Compound, Symmetry, System, Functional, Remark, Result
C-type yttrium sesquioxide, -, point defect F_O, HSE, further charges may be stable, "PL FWHM (300 K, hole capture, initial charge 0) 0.68 eV"
magnesium copper indium selenide Mg2CuInSe4, No. 121, -, GGA-PBEsol, -, elastic Debye temperature θ_D 227.5 K